Computed values

| crystal | space group | method | result |
|---|---|---|---|
| WMoO6 | P4/mmm | GGA-PBE | unit cell volume 112.1 Å³; number of formula units Z 1 |
| Zr2WO6 | P42/nmc, No. 137 | r2SCAN+U | unit cell volume (18 atoms) 193.7 Å³ |